DFT results

When monoclinic Be2Sn2As3P (C2, #5) is calculated with r2SCAN+rVV10, the net moment is 0.00 μB/formula unit.

We ran r2SCAN+rVV10 on monoclinic Rb2NpSnTe4 (P2/m, #10) and found that its net moment is 0.00 μB/formula unit.

We ran SCAN on tetragonal FePt3 (P4/mmm, #123) and found that its net moment is 0.00 μB/formula unit.

When Sr2BeSiH2 (P63/mmc) is calculated with r2SCAN+rVV10, the net magnetic moment per formula unit is 0.00 μB.

We ran DFT (LDA) on CoNiO2 (P2/m) and found that its net magnetic moment is 0.00 μB/formula unit.

We ran DFT-r2SCAN on TiW7Si13N28 (R3) and found that its magnetic moment is 0.00 μB/formula unit.

When tetragonal Eu2CdZn (P4/mmm, #123) is calculated with LDA (VWN) (remark: other calculations of this phase find no net moment), the magnetic moment per formula unit is 14.01 μB.

We ran SCAN on ThMnSi (Pnma) and found that its magnetic moment per formula unit is 0.00 μB.